Task: estimate the DFT-r2SCAN result for orthorhombic Zn2ZrGe2 (Cmcm, No. 63).
Answer: bulk modulus 109 GPa

Q: What does PET-OMat-S (machine-learned potential) give for orthorhombic Al2NiAu2Zr3Mg (Amm2, No. 38)?
A: The bulk modulus is 116 GPa.

Task: estimate the DFT-r2SCAN result for cubic MgY6S8 (Fm-3m, No. 225).
Answer: bulk modulus 87 GPa

Task: estimate the DFT-r2SCAN result for tetragonal Ga4Cu3NiLa2 (P-4m2, No. 115).
Answer: bulk modulus 95 GPa